{"formula": "BaCa3Br8", "sg": "R-3m", "xc": "r2SCAN+rVV10", "unit-cell volume (hexagonal axes) [Å³]": 1236, "number of formula units Z": 3, "volume per atom [Å³]": 34.34}
{"formula": "Pt3Ge2", "sg": "Cmcm", "xc": "PET-OMAD-S (machine-learned potential)", "conventional cell volume [Å³]": 318.8, "number of formula units Z": 4}
{"formula": "Zn2SSe", "sg": "P3m1", "xc": "r2SCAN meta-GGA", "unit cell volume [Å³]": 84.48, "number of formula units Z": 1}
{"formula": "BiAsO4 (bismuth arsenate)", "sg": "Pbcn", "xc": "r2SCAN meta-GGA", "cell volume V [Å³]": 315.7, "number of atoms in the cell": 24, "volume per atom [Å³]": 13.15}
{"formula": "Mo4AuN2", "sg": "P63/mmc", "xc": "r2SCAN meta-GGA", "unit cell volume (Z = 2) [Å³]": 178.1}
{"formula": "Pb3HgSn2Te6", "sg": "Amm2", "xc": "GGA-PBEsol", "cell volume V [Å³]": 758.8, "number of formula units Z": 2}
{"formula": "Ta4W2Ti3", "sg": "P-3m1", "xc": "r2SCAN+SOC", "volume of the conventional unit cell [Å³]": 153.8, "number of formula units Z": 1, "volume per atom [Å³]": 17.08}
{"formula": "BaSr3H6Br2", "sg": "Cm", "xc": "optPBE-vdW", "unit-cell volume [Å³]": 464.5, "number of formula units Z": 2, "volume per atom [Å³]": 19.36}
{"formula": "Sr11In3Ga4", "sg": "Fm-3m", "xc": "r2SCAN meta-GGA", "unit cell volume (Z = 8) [Å³]": 5239, "volume per atom [Å³]": 36.38}
{"formula": "LiCa2RuO6", "sg": "I4/m", "xc": "r2SCAN meta-GGA", "cell volume [Å³]": 219.7, "number of formula units Z": 2, "volume per atom [Å³]": 10.98}
{"formula": "Al3PAs2", "sg": "P3m1", "xc": "GFN1-xTB (tight binding)", "unit cell volume [Å³]": 258.6, "number of atoms in the cell": 12, "volume per atom [Å³]": 21.55}
{"formula": "Cs3Au3Sb2", "sg": "Cmce", "xc": "r2SCAN meta-GGA", "unit cell volume (32 atoms) [Å³]": 1282}
{"formula": "rock-salt zirconium carbide", "sg": "Fm-3m", "xc": "DFT-LDA", "cell volume (8 atoms) [Å³]": 100.4, "volume per atom [Å³]": 12.55}
{"formula": "NaLi3H8N4", "sg": "C2", "xc": "GGA-PBE", "conventional cell volume [Å³]": 296.3, "number of formula units Z": 2, "volume per atom [Å³]": 9.259}
{"formula": "NaZnBi", "sg": "P4/nmm", "xc": "r2SCAN meta-GGA", "volume of the conventional unit cell (6 atoms) [Å³]": 154.9}
{"formula": "CuAl4", "sg": "I4/mmm", "xc": "PET-OMat-S (machine-learned potential)", "cell volume V [Å³]": 151.6, "number of formula units Z": 2, "volume per atom [Å³]": 15.16}
{"formula": "Sc3Zn2Si4", "sg": "C2/m", "xc": "SevenNet-l3i5 (machine-learned potential)", "unit cell volume [Å³]": 306.7, "number of formula units Z": 2}
{"formula": "Ga3AlAs2PSb", "sg": "Pm", "xc": "PET-OMAD-S (machine-learned potential)", "conventional cell volume (16 atoms) [Å³]": 374.6}
{"formula": "K8Tl11", "sg": "R-3c", "xc": "r2SCAN meta-GGA", "unit cell volume (hexagonal axes) [Å³]": 4497, "number of atoms in the cell": 114}
{"formula": "altaite (lead telluride)", "xc": "GGA-PBEsol", "cell volume V (8 atoms) [Å³]": 267.4}
{"formula": "Br", "sg": "Cmce", "xc": "PBEsol+D3(BJ)", "unit-cell volume [Å³]": 222.4, "number of atoms in the cell": 8}
{"formula": "BAlPSb", "sg": "P3m1", "xc": "GGA-PBEsol", "unit cell volume [Å³]": 70.54, "number of formula units Z": 1}
{"formula": "zinc-blende gallium phosphide", "xc": "GGA-PBEsol", "unit cell volume [Å³]": 160.6, "number of formula units Z": 4, "volume per atom [Å³]": 20.07}
{"formula": "NaFeIn2F6", "sg": "Fm-3m", "xc": "r2SCAN+U", "volume of the unit cell [Å³]": 603.6, "number of atoms in the cell": 40, "volume per atom [Å³]": 15.09}